Computed values

Ag₂MgGeS₄ (I4̄); an optimally tuned hybrid with spin-orbit coupling; calculated E_gap: 2.9 eV
Rb₂NiPd₂S₄ (Fmmm); r2SCAN shifted to the HSE06 gap; long-wavelength index of refraction: 2.46; optical permittivity ε_opt: 6.05; refractive index at a wavelength of 589 nm: 2.79; birefringence Δn at long wavelengths: 0.137; Δn(589 nm): 0.121; energy at which direct absorption first reaches 1 per micrometre: 2.38 eV